Calculated properties

| Compound | Symmetry | Method | Result |
|---|---|---|---|
| LiZrNiIn | F-43m | MACE-MPA-0 (machine-learned potential) | cell volume 258.2 Å³; number of formula units Z 4 |
| Ti5Ru4Cu | #83 | r2SCAN meta-GGA | cell volume 143.9 Å³; number of atoms in the cell 10 |